Simulation summary

compound & space group & case & functional & remark & result \\
\hline
rock-salt CZr & - & [110], [001] shear strain component = +1.12% & GGA-PBEsol & - & N(E) within ~0.2 eV of E_F 0.153 states/eV per atom; average v_F 5.490 10⁵ m/s; Drude ħω_p (rms average over x, y and z) 3.197 eV; direction-averaged ρλ 30.54 10⁻¹⁶ Ω m²; strain energy 0.795 meV atom⁻¹; τ_shear 1.764 GPa \\
OsZr & Pm-3m & - & GGA-PBEsol & - & N(E) within ~0.2 eV of E_F 0.204 states/eV per atom; average v_F 9.410 10⁵ m/s; Drude ħω_p (rms average over x, y and z) 5.204 eV; direction-averaged ρλ 16.72 10⁻¹⁶ Ω m² \\
IrZn & Pm-3m & - & LDA & - & N(E) within ~0.2 eV of E_F 0.877 states/eV per atom; average v_F 4.743 10⁵ m/s; isotropic shear modulus μ (Hill approximation) 105.5 GPa; E_Hill 279.8 GPa; elastic stiffness c11 344.6 GPa; elastic stiffness c12 229.3 GPa \\
CoCu2Ti & P4mm & - & LDA (VWN) & doubtful & N(E) within ~0.2 eV of E_F 0.559 states/eV per atom \\
D022 Al3Ti & - & (001)-plane biaxial strain: +0.75% & GGA-PBEsol & - & N(E) within ~0.2 eV of E_F 0.451 states/eV per atom; average v_F 4.478 10⁵ m/s; Drude ħω_p (rms average over x, y and z) 4.192 eV; basal-plane Drude plasma energy ħω_p 4.300 eV; ω_p ∥ c 3.969 eV; direction-averaged ρλ 14.34 10⁻¹⁶ Ω m² \\
rutile-type O2Ru & - & +1% [001] uniaxial strain & LDA & - & N(E) within ~0.2 eV of E_F 0.550 states/eV per atom; strain energy 1.311 meV atom⁻¹; uniaxial stress (+ tensile, − compressive) 4.522 GPa \\
SrPtZn & Ima2 & +1.6% biaxial strain in the (001) plane & LDA & - & N(E) within ~0.2 eV of E_F 0.411 states/eV per atom \\
rock-salt CNb & - & pressure: 10 GPa & r²SCAN & - & N(E) within ~0.2 eV of E_F 0.341 states/eV per atom; average v_F 8.645 10⁵ m/s; Drude ħω_p (rms average over x, y and z) 7.840 eV; direction-averaged ρλ 7.011 10⁻¹⁶ Ω m² \\